InGa7N8 (Cm) by r2SCAN => unit cell volume 379.5 Å³, number of atoms in the cell 32, volume per atom 11.86 Å³